[r2SCAN] ordered Ba0.5Ca0.5Au (space group P4/mmm): Ca quadrupolar coupling magnitude = 2.57 MHz, frequency of the uppermost Ca NQR line = 0.550 MHz
[r2SCAN+D3(BJ)] S3 Se1 Sn3 Te2 (space group P3m1): formation energy from the elements = -0.34 eV/atom
[r2SCAN] B4 Mo1 Th1 (space group Cmmm): ε2^inter(3 eV) = 16, ε2^inter(5 eV) = 12
[r2SCAN] Mo4 Nb3 (space group R-3): ħω_p (intraband, unscreened) = 7.82 eV, position of the lowest plasmon resonance = 11.06 eV, plasmonic quality factor −ε1/ε2 at 633 nm = 0.14, solar absorptance of an opaque sample = 32 %, visible light transmittance of a 10 nm film = 18 %, spectral width of the hyperbolic regime = 0.00 eV
[HSE06] BiCu3O2(SeO3)2Cl (space group Pmmn): theoretical direct band gap = 3.38 eV, theoretical band gap in the presence of spin-orbit coupling = 3.25 eV
[r2SCAN] Ge1 Sc1 Ta1 (space group P4/nmm): ρλ along the worst axis = 31.6 ×10⁻¹⁶ Ω m², spin polarization of the current = 20 %
[r2SCAN] BaAu4Al4 (space group I4/m): σ_abs/V for a small spherical nanoparticle in water at λ = 400–700 nm = 13 μm²/μm³, σ_abs/V for a small spherical nanoparticle in water at λ = 700–1350 nm = 3.9 μm²/μm³
[r2SCAN] As1 Ba2 F7 (space group C2/c): Fröhlich polaron constant α of conduction electrons = 11.6, Fröhlich polaron coupling constant for holes = 19.3, effective LO phonon energy ħω_LO = 42 meV
[HSE06] Cr2 O8 Rb1 Sc1 (space group C2/m): theoretical direct band gap = 3.83 eV, theoretical band gap in the presence of spin-orbit coupling = 3.79 eV
[LDA] Nowotny–Juza LiZnN: lowest ω_opt(Γ) (< 0 if imaginary) = 349.9 cm⁻¹
[an optimally tuned hybrid (PBE-based, with a spin-orbit correction)] Cu1 Ga3 P2 Se2 (space group P-4m2): theoretical Eg,dir − Eg,fund (OT hybrid functional) = 0.00 eV
[r2SCAN] O1 Ti6 (space group P-31c), isolated Cu impurity (remark: it replaces Ti; with a chemical potential of -0.03 eV for the replaced atom): solution energy E_sol (elemental solute reference) = 1.05 eV
[r2SCAN] Ga2 La6 Ru1 (space group P-62m): theoretical band gap = 0.00 eV
[r2SCAN with HSE06 band edges] Sr2CaMoO6 (space group P21/c), Tm on Ca's site (remark: further charges may be stable; Its formation energy is below zero at every Fermi level, so either the crystal takes up this defect in bulk, or a competing phase that would limit it isn't listed; 4f levels left out): donor level (+1/0) above Ev = 3.18 eV, donor level (+1/0) below Ec = 0.60 eV
[r2SCAN+rVV10 and r2SCAN] Br1 S1 Sb1 (space group Pnma): Fröhlich polaron constant α of conduction electrons = 2.25, electron polaron stabilization energy = 40 meV, polaron mass for electrons = 0.72 m_0, Fröhlich polaron coupling constant for holes = 2.84, polaron binding energy for holes = 52 meV, polaron mass for holes = 1.4 m_0
[r2SCAN+U] Fe1 Ni2 O6 Pd1 (space group R3), at 600 kelvin: Λ_median of heat-carrying phonons = 25 nm, median group velocity vg of the heat carriers = 3.5 km s⁻¹, κ-weighted median phonon relaxation time = 6.4 ps